BaCu2(TeO3)2Cl2 in P21 | r²SCAN+U | Bader partial charge averaged over Ba sites: 1.67 e | Bader partial charge averaged over Cu sites: 1.21 e | Bader partial charge averaged over Te sites: 2.34 e | Bader partial charge averaged over Cl sites: -0.72 e | Bader partial charge averaged over O sites: -1.22 e
Ag2Ta4O11 in R-3c, electrons | r²SCAN with spin–orbit coupling | Seebeck coefficient α for a doping density of 1e+18/cm³ at room temperature: -415 μV/K | Seebeck coefficient α for a doping density of 1e+19/cm³ at room temperature: -224 μV/K | Seebeck coefficient α for a doping density of 1e+21/cm³ at room temperature: -67 μV/K
a-Ga₀.₇Zr₀.₃O₁.₆₅/4H-SiC | r²SCAN with hybrid band edges (remark: a learned potential made the glass; this method failed a lab check: barrier for electrons) | conduction-band offset ΔEc (Ga₀.₇Zr₀.₃O₁.₆₅ relative to 4H-SiC): -0.162 eV
ordered Mg₀.₂₅Zn₀.₇₅S in P4̄3m | r2SCAN | average phonon frequency of the Mg atoms: 274 1/cm | average phonon frequency of the Zn atoms: 147 1/cm | average phonon frequency of the S atoms: 266 1/cm
Al₄GaCuSe₈ in P4̄2m | r2SCAN (remark: signs depend on the cell's orientation) | piezoelectric stress coefficient e14: -0.08 C/m² | piezoelectric stress coefficient e36: -0.07 C/m²
IrMg₂P in Amm2 | r2SCAN | Vzz at the P nucleus: -1.25 ×10²¹ V/m² | ηQ(P): 0.58
V₂SiP₂S₂ in P6̄m2 | r2SCAN | volume per atom: 16.3 Å^3/atom
SrLaAlS4 in P21/m | r2SCAN | electron occupation of the 5d subshell per lanthanum atom: 1.7 | electron occupation of the 4f subshell per lanthanum atom: 0.2 | band center ε_4f − E_VBM of occupied La states: -1.51 eV | electron occupation of the 3p subshell per aluminum atom: 1.7 | electron occupation of the 3p subshell per sulfur atom: 4.9 | band center ε_3p − E_VBM of occupied S states: -1.99 eV
Ba2Ca5 in R-3m | r2SCAN | cohesive energy: 2.04 eV per atom | volumetric mass density: 2.34 g/cm³
ScOF in P2₁/c, mobile electrons | HSE06 with spin–orbit coupling (remark: The electrons are so heavy that they may hop rather than move in bands, which the calculation assumes) | maximum PF/τ at room temperature: 17 ×10¹⁰ W/(m K² s) | maximum PF/τ at 600 K: 24 ×10¹⁰ W/(m K² s) | maximum PF/τ at 900 K: 25 ×10¹⁰ W/(m K² s)
AlY₃N in Pm3̄m | WC | mean density of states in a window of roughly ±0.4 eV centred on EF: 0.391 states/eV per atom
Ba2Sr3Ca9 in Immm | r2SCAN | volume per atom: 50.7 Å^3/atom
Na5Ce3Se8 in R-3m | r²SCAN+rVV10 | Ce–Se nearest-neighbor distance: 2.87 Å | Na–Se nearest-neighbor distance: 2.97 Å
K₃SiTe₃ in C2/m | r²SCAN+rVV10 | energy above the convex hull: 0.0 meV/atom | cohesive energy: 3.13 eV per atom | volumetric mass density: 3.43 g/cm³ | formation enthalpy with spin-orbit coupling: -0.969 eV per atom; vs measured: density = 3.36 g/cm³ (monoclinic, directly measured)
CoBiYS₅ in Pmn2₁ | r²SCAN+rVV10 | magnetization M: 0.00 μ_B/atom
RuMo₂Ti₂ in I4/mmm | HSE06 | volume per atom: 15.0 Å^3/atom